Compound  Symmetry  Case  measured  Theory  Remark  Result
PuPaLi₂Cl₈  No. 2  -  -  r2SCAN+U  -  EFG Vzz (Li) 0.07 ×10²¹ V/m²; EFG asymmetry parameter η at the Li site 0.56; magnitude of CQ(Li) 0.065 MHz; max. NQR freq. (Li) 0.034 MHz
Ni₆MoNb  No. 187  1 + 1 superlattice  -  WC  -  density of electronic states g(E) within roughly 0.4 eV on either side of the Fermi level 0.805 states/eV per atom
CuFr₅O₂Se  No. 123  -  -  r2SCAN+rVV10 shifted to the HSE06 gap  -  static index of refraction (electronic only) 1.93; high-frequency dielectric constant 3.72; n(589 nm) 2.03; long-wavelength refractive-index anisotropy 0.012; birefringence at 589 nm 0.024; direct absorption onset at α = 1 μm⁻¹ 3.03 eV
V₂Ta₂BaO₁₁  No. 166  -  -  r²SCAN  -  net spin moment 0.00 μ_B/atom
RhAsP  No. 14  -  -  HSE  -  theoretical E_gap 0.90 eV
GaCoRhNb  No. 119  substitutional tin on the gallium site (Sn_{Ga}), 20% Sn  -  HSE  -  density of electronic states g(E) within roughly 0.4 eV on either side of the Fermi level 0.456 states/eV per atom
In₃Na₃Se₂S₄  No. 12  -  -  GGA-PBEsol  doubtful  harmonic mean of the directional hole effective masses 0.634 m₀
Fe₂VSc  No. 123  -  -  HSE  -  density of electronic states g(E) within roughly 0.2 eV on either side of the Fermi level 0.149 states/eV per atom
GaMg  No. 123  -  -  r²SCAN  -  plasma frequency 9.65 eV; rms electron group velocity at EF 14.5 ×10⁵ m/s; ρλ 7.98 ×10⁻¹⁶ Ω m²; lowest Drude plasma frequency 9.21 eV; maximum plasma frequency 9.86 eV; resistivity–mean free path product along the best axis 7.80 ×10⁻¹⁶ Ω m²
LaCN₂Cl  No. 11  -3.6% biaxial strain in the (001) plane  -  MACE-MPA-0 (machine-learned potential)  -  ΔE vs. the undeformed cell 31.16 meV/atom; avg. in-plane stress (+ = tension) -8.745 GPa
CuNiIr  No. 107  at 2.5 GPa  -  HSE  without LO-TO splitting  maximum zone-center phonon frequency (no LO-TO splitting) 268 1/cm
C8H4CuN2O4  Pnma  -  -  r2SCAN+rVV10  -  300 K effective density of valence-band states NV 8.3e+20 cm^-3; spacing between the uppermost valence band and the next one of like spin 0.00 eV
GaAu₅Sb  No. 123  -  -  r²SCAN  -  color coordinate L* 88; redness (a*) 0.00; CIELAB b* 6; CIELAB chroma 6
Ir₂Mg₂Si  No. 71  193Ir Mössbauer parameters  -  r²SCAN  -  isomeric shift of iridium referred to Ir metal 0.92 mm/s
Ga₂BaSiS₆  No. 1  electrons in the conduction band  -  r2SCAN with spin–orbit coupling  -  Seebeck coefficient at 600 K and a carrier concentration of 1e+18 cm⁻³ -520 μV/K; Seebeck coefficient at 600 K and a carrier concentration of 1e+19 cm⁻³ -325 μV/K; Seebeck coefficient at 600 K and a carrier concentration of 1e+20 cm⁻³ -157 μV/K; Seebeck coefficient at 600 K and a carrier concentration of 1e+21 cm⁻³ -79 μV/K
Pb₂RbCl₅  No. 14  on the r2SCAN+rVV10 structure  band gap 4.83 eV (monoclinic)  HSE  -  theoretical E_gap 4.59 eV